Calculations on Ba3NSe (C2/c, #15) with HSE06 yield a calculated E_g of 0.10 eV.
Calculations on SrAg5Ga (I-4m2, #119) with AM05 yield a mean density of states in a window of roughly ±0.2 eV centred on E_F of 0.359 states/eV per atom.
Calculations on Y3LuSb2Te2 (Cm) with r²SCAN yield a V/N of 29.2 Å³/atom.
With r²SCAN, we obtain for Ga2Al2B3As7 (R3m) (+1.5% biaxial strain in the (0001) plane) a V/N of 19.3 Å³/atom.
With r²SCAN, we obtain for Mn3Sn2Ge (P6/mmm, #191) a shear modulus of 65.0 GPa, a Young's modulus E of 159 GPa, a ν of 0.22, a D_calc of 7.29 g/cc, a B of 93.0 GPa and a universal anisotropy of 0.20.
With r2SCAN+rVV10, we obtain for C15H17ClCuN2O2 (P-1, #2) a splitting between the top valence band and the next same-spin band of 0.01 eV.
With r2SCAN+rVV10, we obtain for a statistically disordered mixed crystal of Sr3Si0.375Ge0.625O (Pnma, #62) a formation energy from the elements of -1.60 eV/atom.
Calculations on Na3Ag3CuCl8 (C2/m, #12) with r2SCAN+U yield a zz component of the Cu electric-field-gradient tensor in its principal axis system of -16.4 ×10²¹ V/m², an EFG asymmetry parameter η at the Cu site of 0.01, a Cu quadrupolar coupling magnitude of 87.1 MHz and a highest pure quadrupole resonance frequency of copper of 43.6 MHz.
Calculations on Cs2SrSi4 (R3, #146) with r²SCAN yield a formation energy from the elements of -0.23 eV/atom.
Calculations on a substitutional praseodymium impurity at the copper site in stannite-type copper zinc germanium selenide (at the allowed chemical potentials that minimize its formation energy) with r2SCAN with HSE06 band edges (remark: further charges may be stable) yield an E_form at the VBM (q = +2) of 2.11 eV, an E_form at the VBM (q = +1) of 2.82 eV and an E_form at the VBM (q = 0) of 3.46 eV.
Calculations on Rb2CrBr2Cl2 (Cmce, #64) with r2SCAN+U+rVV10 yield a site-projected magnetic moment of Cr of 3.47 μB.
With r²SCAN, we obtain for Ba3In3Sn8 (Immm, #71) an ε″ (interband, 0.5 eV) of 77, an ε″ (interband, 0.75 eV) of 57, an ε″ (interband, 1 eV) of 48, an ε″ (interband, 1.25 eV) of 38, an ε″ (interband, 1.5 eV) of 31 and an ε″ (interband, 2 eV) of 20.